{"formula": "monoclinic Na3In(PO4)2", "sg": "C2/m", "case": "(0 0 1) slab, terminated by half a layer of Na over O", "xc": "DFT-r2SCAN", "surface relaxation Δz of the outer Na atoms (relative to the slab center, outward positive) [Å]": -0.26}
{"formula": "orthorhombic Ca2Sb2O7", "sg": "Imma", "xc": "DFT-r2SCAN", "electron m* (∥ b) [m_0]": 0.33, "electron mass parallel to the a-axis [m_0]": 0.35, "electron effective mass along c [m_0]": 0.38}